DFT results

hexagonal BaAu3Ag2 (P6/mmm)
functional: DFT (PBEsol)
volume: 21.3 Å³/atom